Computed values

According to r2SCAN+rVV10, Sr2LaSe3 [C2/m] has a colour CIELAB (L*) of 35, a colour CIELAB (a*) of 3, a colour CIELAB (b*) of -13 and a colour CIELAB (C*) of 13.
At the HSE06+SOC level, hole transport in Y2CdGe2 [P4/mbm] shows a Seebeck coefficient at 300 K (doping 1e+18 per cm³) of -1 μV/K, a Seebeck coefficient at 300 K (doping 1e+19 per cm³) of -1 μV/K, a Seebeck coefficient at 300 K (doping 1e+20 per cm³) of -1 μV/K and a Seebeck coefficient at 300 K (doping 1e+21 per cm³) of 0 μV/K.